Calculated properties

| Formula | Symmetry | Method | Result |
|---|---|---|---|
| Bi₂O₆W | No. 41 | HSE06 | magnetization M 0.00 μB per atom |
| BiO₇P₂ | No. 4 | r²SCAN | ρ_calc 4.19 g/cm³ |